First-principles data

## cubic BAs (F-43m)
PBEsol on HSE06 bands + spin-orbit coupling results
electron mobility at 300 K (mean over directions): 1521 cm²/(V s)
electron mobility at 300 K (along the stress): 1521 cm²/(V s)
electron mobility at 300 K (across the stress, on average): 1521 cm²/(V s)
hole mobility at 300 K (mean over directions): 2387 cm²/(V s)
hole mobility at 300 K (along the stress): 2387 cm²/(V s)
hole mobility at 300 K (across the stress, on average): 2387 cm²/(V s)